Computed values

Within PBEsol, monoclinic GdMg<sub>10</sub>Y (space group C2/m, monoclinic) is found to have a mean distance from Y to its 12 nearest neighbours of 3.270 Å and a mean distance from Gd to its 12 nearest neighbours of 3.274 Å.